DFT (r2SCAN) predicts that BaZn2(PO4)2 (P2_1/c, no. 14) has an average atomic basin volume of barium from Bader analysis of 25.5 Å³, an average atomic basin volume of zinc from Bader analysis of 10.9 Å³, an average atomic basin volume of phosphorus from Bader analysis of 2.8 Å³ and an average atomic basin volume of oxygen from Bader analysis of 16.9 Å³.

DFT (r2SCAN) gives Mg3Ir4Ge4 (Immm, no. 71) an average atomic basin volume of magnesium from Bader analysis of 5.5 Å³, an average atomic basin volume of iridium from Bader analysis of 24.5 Å³ and an average atomic basin volume of germanium from Bader analysis of 15.3 Å³.

r2SCAN+rVV10 gives TiSnTe3 (Pnma, no. 62) an average atomic basin volume of titanium from Bader analysis of 11.2 Å³, an average atomic basin volume of tin from Bader analysis of 27.8 Å³ and an average atomic basin volume of tellurium from Bader analysis of 37.5 Å³.

DFT (r2SCAN) gives RbBe4(BO3)3 (Pnma) an average atomic basin volume of rubidium from Bader analysis of 26.5 Å³, an average atomic basin volume of beryllium from Bader analysis of 1.4 Å³, an average atomic basin volume of boron from Bader analysis of 1.6 Å³ and an average atomic basin volume of oxygen from Bader analysis of 15.6 Å³.

r2SCAN+rVV10 predicts that Y8SiBi3Te4 (R-3m) has an average atomic basin volume of yttrium from Bader analysis of 17.1 Å³, an average atomic basin volume of silicon from Bader analysis of 37.2 Å³, an average atomic basin volume of bismuth from Bader analysis of 42.8 Å³ and an average atomic basin volume of tellurium from Bader analysis of 42.0 Å³.

DFT (r2SCAN) predicts that V3Ni12Al (P4/mmm, no. 123) has an average atomic basin volume of vanadium from Bader analysis of 9.1 Å³, an average atomic basin volume of nickel from Bader analysis of 11.9 Å³ and an average atomic basin volume of aluminum from Bader analysis of 5.2 Å³.

DFT (r2SCAN) gives Sc4TiPt5 (P4/mmm) an average atomic basin volume of scandium from Bader analysis of 10.1 Å³, an average atomic basin volume of titanium from Bader analysis of 9.4 Å³ and an average atomic basin volume of platinum from Bader analysis of 24.7 Å³.

DFT (r2SCAN) gives Mg6PdAu (I4/mmm, no. 139) an average atomic basin volume of magnesium from Bader analysis of 13.1 Å³, an average atomic basin volume of palladium from Bader analysis of 37.2 Å³ and an average atomic basin volume of gold from Bader analysis of 38.2 Å³.

r2SCAN+rVV10 predicts that SrHAt (P4/nmm, no. 129) has an average atomic basin volume of strontium from Bader analysis of 19.7 Å³, an average atomic basin volume of hydrogen from Bader analysis of 12.3 Å³ and an average atomic basin volume of astatine from Bader analysis of 51.3 Å³.

DFT (r2SCAN) predicts that Rh3PtSi2 (Pmc21) has an average atomic basin volume of rhodium from Bader analysis of 15.2 Å³, an average atomic basin volume of platinum from Bader analysis of 17.3 Å³ and an average atomic basin volume of silicon from Bader analysis of 9.0 Å³.

DFT (r2SCAN) predicts that troilite (FeS) (P-62c) has an average atomic basin volume of iron from Bader analysis of 10.3 Å³ and an average atomic basin volume of sulfur from Bader analysis of 19.8 Å³.

r2SCAN+rVV10 predicts that Cs2Cu2ZrS4 (C222, no. 21) has an average atomic basin volume of cesium from Bader analysis of 34.3 Å³, an average atomic basin volume of copper from Bader analysis of 14.7 Å³, an average atomic basin volume of zirconium from Bader analysis of 13.7 Å³ and an average atomic basin volume of sulfur from Bader analysis of 29.3 Å³.